First-principles data

1. Ga1 Pd4 Sc2 Y1 in R3̄m, No. 166: r²SCAN unscreened plasma energy of free electrons 3.56 eV, least unscreened plasma energy over polarisations 3.50 eV, lowest plasmon 11.83 eV, plasmonic quality −ε1/ε2 at 633 nm 0.48, sunlight absorbed by an opaque piece 41 %, daylight through a 10 nm film 41 %
2. MgMnSc2O6 in R-3: r2SCAN+U mean spins with what they induce (Mn) 3 μB